Computed values

Compound, Space group, Functional, Result
YMgAl, P-62m, r2SCAN meta-GGA, unit cell volume 213.6 Å³; number of atoms in the cell 9
WTcCl6, P-31m, r2SCAN+U+rVV10, unit cell volume (16 atoms) 370.9 Å³
Pb2Mn3O8, R-3m, r2SCAN+rVV10, "unit cell volume (hexagonal axes, 39 atoms) 519.1 Å³; volume per atom 13.31 Å³"
Fe3Ir3Si2, R3m, r2SCAN meta-GGA, unit cell volume (hexagonal axes) 307.0 Å³; number of atoms in the cell 24
MoCd7Sn8Sb8As8, P1, r2SCANh, unit cell volume (32 atoms) 989.1 Å³
palmierite-type potassium strontium sulfate, -, r2SCAN meta-GGA, unit cell volume (hexagonal axes) 537.0 Å³; number of atoms in the cell 39; volume per atom 13.77 Å³
Ti5Be2B4, Immm, r2SCAN meta-GGA, unit cell volume (Z = 2) 241.6 Å³; volume per atom 10.98 Å³
Cu2MgSiTe4, C2, r2SCAN+rVV10, unit cell volume (Z = 18) 3946 Å³
NaCl-type neptunium monosulfide, -, DFT (PBEsol), unit cell volume (Z = 4) 158.8 Å³
NdAl2Ge2, P-3m1, DFT (PBEsol), unit cell volume 106.2 Å³; number of atoms in the cell 5
Cu3VSe2S2, Cmm2, r2SCAN meta-GGA, unit cell volume 328.8 Å³; number of formula units Z 2
TiCoNiZn, F222, DFT-LDA, unit cell volume (Z = 4) 184.6 Å³
LiGaC, P63/mmc, DFT (PBEsol), unit cell volume (6 atoms) 72.54 Å³
Sc4ZnGa3, Amm2, r2SCAN meta-GGA, unit cell volume (16 atoms) 310.6 Å³
As2Se3 (diarsenic triselenide), R-3m, optPBE-vdW, "unit cell volume (hexagonal axes, Z = 3) 366.0 Å³"
NbAl5, P-62c, r2SCAN meta-GGA, unit cell volume (Z = 2) 192.0 Å³